Within r2SCAN, VRu2Ir (space group P1) is found to have a reflectance (450 nm) of 70 %, a reflectance (550 nm) of 68 %, a reflectance (633 nm) of 66 % and a reflectance (650 nm) of 66 %.
Pd₃Y₄Ge (space group Pmm2, orthorhombic) was studied in r2SCAN, where its reflectance (450 nm) equals 44 %, its reflectance (550 nm) equals 50 %, its reflectance (633 nm) equals 53 % and its reflectance (650 nm) equals 54 %.
Sc₂PO (space group R3̄m, rhombohedral) was studied in r2SCAN, where its reflectance (450 nm) equals 34 %, its reflectance (550 nm) equals 27 %, its reflectance (633 nm) equals 34 % and its reflectance (650 nm) equals 33 %.
Cu₆NaSe₄ (space group R3̄m, rhombohedral) was studied in r2SCAN, where its reflectance (450 nm) equals 21 %, its reflectance (550 nm) equals 32 %, its reflectance (633 nm) equals 29 % and its reflectance (650 nm) equals 26 %.
Within r2SCAN, Ga₇Rb (space group R3̄m, rhombohedral) is found to have a reflectance (450 nm) of 63 %, a reflectance (550 nm) of 61 %, a reflectance (633 nm) of 59 % and a reflectance (650 nm) of 60 %.
Within r2SCAN, Ru2AlGe (space group P4/mmm) is found to have a reflectance (450 nm) of 47 %, a reflectance (550 nm) of 37 %, a reflectance (633 nm) of 31 % and a reflectance (650 nm) of 29 %.
Within r2SCAN+rVV10, BiAu₂Ba₂Sb (space group P6̄m2, hexagonal) is found to have a reflectance (450 nm) of 42 %, a reflectance (550 nm) of 50 %, a reflectance (633 nm) of 52 % and a reflectance (650 nm) of 52 %.
Y2Rh4Ga5 (space group Fmmm) was studied in r2SCAN, where its reflectance (450 nm) equals 41 %, its reflectance (550 nm) equals 50 %, its reflectance (633 nm) equals 51 % and its reflectance (650 nm) equals 52 %.
La3Ni4Al2 (space group C2/m) was studied in r2SCAN, where its reflectance (450 nm) equals 54 %, its reflectance (550 nm) equals 55 %, its reflectance (633 nm) equals 57 % and its reflectance (650 nm) equals 58 %.
Within r2SCAN, BaIn2Sn4 (space group Cmmm) is found to have a reflectance (450 nm) of 69 %, a reflectance (550 nm) of 68 %, a reflectance (633 nm) of 67 % and a reflectance (650 nm) of 68 %.
hcp Hf (space group P63/mmc) was studied in r2SCAN, where its reflectance (450 nm) equals 57 %, its reflectance (550 nm) equals 58 %, its reflectance (633 nm) equals 53 % and its reflectance (650 nm) equals 53 %.
CrMo₄W₅ (space group P4/mmm, tetragonal) was studied in r2SCAN, where its reflectance (450 nm) equals 57 %, its reflectance (550 nm) equals 54 %, its reflectance (633 nm) equals 54 % and its reflectance (650 nm) equals 55 %.
Ga₅Rh₆Si (space group Immm, orthorhombic) was studied in r2SCAN, where its reflectance (450 nm) equals 47 %, its reflectance (550 nm) equals 47 %, its reflectance (633 nm) equals 46 % and its reflectance (650 nm) equals 47 %.
Within r2SCAN, In₂Ag₅Ba (space group Immm, orthorhombic) is found to have a reflectance (450 nm) of 67 %, a reflectance (550 nm) of 77 %, a reflectance (633 nm) of 79 % and a reflectance (650 nm) of 78 %.
Cu₃ZrGe₂ (space group C2/m, monoclinic) was studied in r2SCAN, where its reflectance (450 nm) equals 49 %, its reflectance (550 nm) equals 52 %, its reflectance (633 nm) equals 52 % and its reflectance (650 nm) equals 51 %.
Within r2SCAN, AlGaNi₄Mn₂ (space group P4/mmm, tetragonal) is found to have a reflectance (450 nm) of 44 %, a reflectance (550 nm) of 47 %, a reflectance (633 nm) of 47 % and a reflectance (650 nm) of 48 %.
Within r2SCAN, Sn₄ZnAu₃Ba₂ (space group P4̄m2, tetragonal) is found to have a reflectance (450 nm) of 51 %, a reflectance (550 nm) of 50 %, a reflectance (633 nm) of 52 % and a reflectance (650 nm) of 52 %.
Hg₄MgSc₂Li (space group R3̄m, rhombohedral) was studied in r2SCAN, where its reflectance (450 nm) equals 54 %, its reflectance (550 nm) equals 43 %, its reflectance (633 nm) equals 48 % and its reflectance (650 nm) equals 50 %.
Within r2SCAN+rVV10, BiSn₄SbTe₂ (space group P2/m, monoclinic) is found to have a reflectance (450 nm) of 81 %, a reflectance (550 nm) of 78 %, a reflectance (633 nm) of 73 % and a reflectance (650 nm) of 73 %.
Rh₃Ni₄ (space group I4/mmm, tetragonal) was studied in r2SCAN, where its reflectance (450 nm) equals 72 %, its reflectance (550 nm) equals 70 %, its reflectance (633 nm) equals 74 % and its reflectance (650 nm) equals 75 %.
Within r2SCAN, AlAuNi₂ (space group P4/mmm, tetragonal) is found to have a reflectance (450 nm) of 55 %, a reflectance (550 nm) of 60 %, a reflectance (633 nm) of 63 % and a reflectance (650 nm) of 64 %.
Within r2SCAN, Zn₃Pd₂Hf (space group P4mm, tetragonal) is found to have a reflectance (450 nm) of 42 %, a reflectance (550 nm) of 55 %, a reflectance (633 nm) of 58 % and a reflectance (650 nm) of 61 %.
ErH₃ (space group Fm3̄m, cubic) was studied in r2SCAN, where its reflectance (450 nm) equals 39 %, its reflectance (550 nm) equals 40 %, its reflectance (633 nm) equals 42 % and its reflectance (650 nm) equals 42 %.
Pt₆Pd₅Sb (space group Immm, orthorhombic) was studied in r2SCAN, where its reflectance (450 nm) equals 62 %, its reflectance (550 nm) equals 67 %, its reflectance (633 nm) equals 71 % and its reflectance (650 nm) equals 71 %.
Within r2SCAN+rVV10, CuRb₂Te₂ (space group C2/m, monoclinic) is found to have a reflectance (450 nm) of 14 %, a reflectance (550 nm) of 8 %, a reflectance (633 nm) of 6 % and a reflectance (650 nm) of 9 %.
GaIn₃Ca₂ (space group Pmm2, orthorhombic) was studied in r2SCAN, where its reflectance (450 nm) equals 53 %, its reflectance (550 nm) equals 66 %, its reflectance (633 nm) equals 72 % and its reflectance (650 nm) equals 71 %.
Cr₄AlS₈ (space group F4̄3m, cubic) was studied in r2SCAN, where its reflectance (450 nm) equals 31 %, its reflectance (550 nm) equals 32 %, its reflectance (633 nm) equals 30 % and its reflectance (650 nm) equals 30 %.
BaCaPd2As2 (space group P-3m1) was studied in r2SCAN, where its reflectance (450 nm) equals 42 %, its reflectance (550 nm) equals 37 %, its reflectance (633 nm) equals 41 % and its reflectance (650 nm) equals 42 %.
Within r2SCAN+rVV10, HgSbAs (space group R3m, rhombohedral) is found to have a reflectance (450 nm) of 56 %, a reflectance (550 nm) of 49 %, a reflectance (633 nm) of 46 % and a reflectance (650 nm) of 45 %.
Zr6MoRu5 (space group Cmmm) was studied in r2SCAN, where its reflectance (450 nm) equals 53 %, its reflectance (550 nm) equals 55 %, its reflectance (633 nm) equals 55 % and its reflectance (650 nm) equals 55 %.
Pt₂PdYGe₂ (space group P3̄m1, trigonal) was studied in r2SCAN, where its reflectance (450 nm) equals 41 %, its reflectance (550 nm) equals 55 %, its reflectance (633 nm) equals 61 % and its reflectance (650 nm) equals 62 %.
Zr5Mo (space group P4/mmm) was studied in r2SCAN, where its reflectance (450 nm) equals 51 %, its reflectance (550 nm) equals 48 %, its reflectance (633 nm) equals 56 % and its reflectance (650 nm) equals 56 %.